DFT results

CdTe2Tl2 [R-3m, no. 166] / r2SCAN+rVV10 / crystallographic density D_x 8.15 g/cc / atomisation energy per atom 2.54 eV per atom / DOS at E_F 0.12 per eV per atom
Ag2CuRbTe2 [C2/m, no. 12] / r2SCAN+rVV10 / crystallographic density D_x 6.37 g/cc / energy above the convex hull of competing phases 18 meV atom⁻¹ / atomisation energy per atom 3.14 eV per atom
NbVSi [P3m1] / DFT-PBEsol (remark: without LO-TO splitting) / highest optical phonon frequency at Γ 420 cm⁻¹
BiCl6Cs3 [I4/m, no. 87] / DFT-HSE06 / theoretical E_gap 5.04 eV
Cl6Cs2Mn [Fm-3m, no. 225], double counting: following, kelvin: 600 / PBEsol+DMFT at 600 K / magnetic-ion contribution to the states at the poorer edge of that gap 8 %
L12 GaNi3 / MACE-MPA-0 (machine-learned potential) / atomic volume 11.5 Å³ per atom
Ag2Cs2F9 [C2/m, no. 12] / DFT-r2SCAN / maximum local moment m_max 0.40 μ_B / J_s 0.00 T / energy by which FM order is favored over the best competing order -2 meV per magnetic atom
wurtzite CdS [P63mc], at 6 GPa / DFT (LDA) / theoretical minimum direct band gap 1.166 eV; vs observed: CdS (P63mc) at ambient pressure: band gap = 2.4 eV (295 K)
Cs2Ga2O10Sn3 [C2/m, no. 12] / DFT-r2SCAN / atomic volume 13.8 Å³ per atom
W2ReBC [Cmcm] / DFT-r2SCAN / theoretical E_gap 0.00 eV
H3YbZn [Pm-3m, no. 221] / DFT-r2SCAN / net magnetization 0.00 Bohr magnetons per atom
MgH2 [I41/amd] / DFT-r2SCAN / crystallographic density D_x 1.30 g/cc / energy above the convex hull of competing phases 33 meV atom⁻¹ / atomisation energy per atom 2.36 eV per atom; vs observed: MgH2 (P42/mnm): density = 1.45 g/cm³, cohesive energy = 658.3 kJ/mol (enthalpy of atomisation at 298 K)
NaCaYSe3 [Imm2] / DFT-HSE06 / theoretical E_gap 2.52 eV
orthorhombic GeS [Pnma], sheet, 4 layers / rev-vdW-DF2 (remark: doubtful) / energy of cleavage 0.50 J m⁻²
In2BrI [Cm], -1% biaxial strain in the (001) plane / DFT (LDA) (remark: doubtful) / orientationally averaged effective hole mass (harmonic average) 0.181 m0
Al2Zr3Te8Cl2 [P-3m1] / r2SCAN+D4 / crystallographic density D_x 4.92 g/cc / energy above the convex hull of competing phases 15 meV atom⁻¹ / DOS at E_F 0.07 per eV per atom
Nowotny–Juza AsLiMg, external pressure of 5 GPa / DFT-PBEsol / lowest optical-branch frequency at the BZ center (negative for an imaginary mode) 283.2 cm⁻¹
NaS6Ta3 [R32, no. 155] / r2SCAN+rVV10 / E_form -1.33 eV per atom
AgAl3 [I4/mmm, no. 139] / DFT-PBE / atomic volume 17.0 Å³ per atom
Ga6As5Sb [P1] / HSEsol / theoretical largest gap near E_F 0.733 eV / theoretical E_LUMO − E_HOMO 0.733 eV
CeCs2F6 [Fm-3m, no. 225] / DFT-PBE / crystallographic density D_x 3.79 g/cc / energy above the convex hull of competing phases 28 meV atom⁻¹ / atomisation energy per atom 4.75 eV per atom
zinc-blende CdTe [F-43m], +1% biaxial strain in the (001) plane / GLLB-SC / theoretical E_gap 1.36 eV; vs observed: unstrained CdTe (β, F-43m): band gap = 1.44 eV (300 K)
SSe3VW [P3m1, no. 156], (0001) biaxial strain, ε = +3% / PBE+D3(BJ) / D(E) averaged from about 0.2 eV below to about 0.2 eV above E_F 0.205 states/eV per atom / spin polarisation near the Fermi level -48.73 % / largest on-site spin moment 0.870 μ_B / E_strained − E_unstrained 21.70 meV atom⁻¹ / ⟨σ_∥⟩ (tension positive) 6.030 GPa
GdHOSe [P21/m, no. 11] / r2SCAN+rVV10 / net magnetization 0.00 Bohr magnetons per atom
CoF3 [I4/m, no. 87] / r2SCAN+U / net magnetization 0.00 Bohr magnetons per atom
AgRu3 [P4/mmm, no. 123] / DFT-PBEsol / bulk modulus 248 GPa
IIn [Pm-3m, no. 221] / r2SCAN+rVV10 / crystallographic density D_x 5.57 g/cc / atomisation energy per atom 2.51 eV per atom; vs observed: IIn (Cmcm): cohesive energy = 2.35 eV per atom; IIn (orthorhombic, Cmcm): density = 5.32 g/cm³ (298 K)
(001) HPtTi surface [P4/nmm, no. 129] / DFT-r2SCAN / electron work function 4.59 eV
H4Si [I-42m, no. 121] / r2SCAN+D3 / E_form 0.00 eV per atom
Cl2N2TiZr [P21/m, no. 11], non-spin-polarized / r2SCAN+rVV10 / crystallographic density D_x 3.62 g/cc / atomisation energy per atom 5.85 eV per atom
Lu2Fe3Co [R-3m], transition: Curie / r2SCAN linear response, mean field / mean-field Curie temperature from linear-response theory 1877 K
TlMoF4 [C2] / DFT-r2SCAN / atomic volume 17.9 Å³ per atom